Computed values

In<sub>3</sub>B<sub>2</sub>As<sub>4</sub>Sb [R3m]
functional: PBEsol+D3(BJ)-ATM
unit-cell volume (hexagonal axes, Z = 3): 671.6 Å³
volume per atom: 22.39 Å³

In<sub>3</sub>SbS<sub>6</sub> [P2<sub>1</sub>/m]
functional: r²SCAN+rVV10
unit-cell volume: 460.2 Å³
number of formula units Z: 2

KPu<sub>2</sub>Br<sub>8</sub> [P-1]
functional: r²SCAN+U
unit-cell volume (11 atoms): 405.4 Å³

hexagonal CoS
functional: r²SCAN+rVV10
unit-cell volume (4 atoms): 51.60 Å³

Zn<sub>2</sub>GeS<sub>4</sub> [I-42m]
functional: HSE06
unit-cell volume: 303.7 Å³
number of atoms in the cell: 14

Be2CuGaSe4 [I-42m]
functional: PBE0
unit-cell volume: 311.4 Å³
number of formula units Z: 2

Ta<sub>3</sub>NbPd<sub>8</sub> [Immm]
functional: PET-OMAD-S (machine-learned potential)
unit-cell volume: 372.2 Å³
number of atoms in the cell: 24
volume per atom: 15.51 Å³

Mn3Sn(PO4)4 [Pm]
functional: r²SCAN+U
unit-cell volume: 287.3 Å³
number of atoms in the cell: 24

NiAu<sub>3</sub> [P4/mmm]
functional: revTPSS
unit-cell volume: 61.27 Å³
number of atoms in the cell: 4

Ca<sub>4</sub>SiTe<sub>2</sub> [Cc]
functional: r2SCAN
unit-cell volume: 817.3 Å³
number of formula units Z: 4

RbTl2PuI6 [R3]
functional: r²SCAN+rVV10
unit-cell volume (hexagonal axes, 30 atoms): 1423 Å³
volume per atom: 47.43 Å³

URu2Zn [P4/mmm]
functional: r2SCAN
unit-cell volume: 62.84 Å³
number of formula units Z: 1

GeHf<sub>2</sub>O<sub>6</sub> [C222]
functional: MACE-MPA-0 (machine-learned potential)
unit-cell volume: 399.5 Å³
number of formula units Z: 2

AcTaO<sub>4</sub> [I4<sub>1</sub>/a]
functional: r2SCAN
unit-cell volume (24 atoms): 367.2 Å³

Ca<sub>2</sub>Ir<sub>3</sub>InGa<sub>4</sub> [P-4m2]
functional: r2SCAN
unit-cell volume (Z = 1): 189.6 Å³

AlZrTaC3 [C2/m]
functional: SevenNet-0 (machine-learned potential)
unit-cell volume (Z = 4): 276.6 Å³

Al<sub>12</sub>Sb<sub>3</sub>PAs<sub>8</sub> [Cm]
functional: PBE
unit-cell volume: 1192 Å³
number of atoms in the cell: 48
volume per atom: 24.83 Å³

Rb<sub>3</sub>KF<sub>4</sub> [Pm-3m]
functional: PBEsol
unit-cell volume: 170.0 Å³
number of atoms in the cell: 8

YTe<sub>2</sub> [P4/nmm]
functional: r2SCAN
unit-cell volume (Z = 2): 176.1 Å³

ZnCdSSe [Pm]
functional: PBE
unit-cell volume: 197.9 Å³
number of formula units Z: 2

Fe2CoNi4 [Imm2]
functional: r2SCAN
unit-cell volume: 153.2 Å³
number of formula units Z: 2

Nb2V2W [Cmcm]
functional: r2SCAN
unit-cell volume: 314.8 Å³
number of formula units Z: 4

KTiSSe [Pmm2]
functional: SevenNet-0 (machine-learned potential)
unit-cell volume: 121.8 Å³
number of atoms in the cell: 4

LuTaN<sub>2</sub>O [Ima2]
functional: r²SCAN-L
unit-cell volume (Z = 4): 244.3 Å³
volume per atom: 12.21 Å³

orthorhombic perovskite SmFeO<sub>3</sub>
functional: optB86b-vdW
unit-cell volume (Z = 4): 232.0 Å³

Pb<sub>2</sub>MnO<sub>4</sub> [P-42<sub>1</sub>c]
functional: PBE+U
unit-cell volume: 898.8 Å³
number of atoms in the cell: 56

K2PdCl4 [P4/mmm]
functional: PBE
unit-cell volume (Z = 1): 216.0 Å³

Ho<sub>4</sub>PtGa<sub>12</sub> [Im-3m]
functional: r2SCAN
unit-cell volume (34 atoms): 619.5 Å³
volume per atom: 18.22 Å³

Ta7Fe3B8 [P6/mmm]
functional: r2SCAN
unit-cell volume (Z = 1): 195.8 Å³
volume per atom: 10.88 Å³

AuNi<sub>2</sub>InSb [P3m1]
functional: PBEsol
unit-cell volume (5 atoms): 83.50 Å³

Li<sub>5</sub>In<sub>2</sub>Al<sub>2</sub> [P-3m1]
functional: r2SCAN
unit-cell volume: 156.7 Å³
number of formula units Z: 1

Na<sub>2</sub>Bi<sub>2</sub>SeS<sub>3</sub> [Imm2]
functional: SevenNet-l3i5 (machine-learned potential)
unit-cell volume: 397.3 Å³
number of formula units Z: 2
volume per atom: 24.83 Å³